First-principles data

According to r²SCAN+U shifted to the HSE06 gap, Ni<sub>5</sub>O<sub>8</sub> (C2/m) has a computed onset above band gap of 0.21 eV, an onset of direct absorption at 10 per μm of 2.44 eV, a direct absorption at 589 nm of 0.00 per μm and an efficiency of an ideal solar cell 0.5 μm thick by direct absorption of 14.0 %.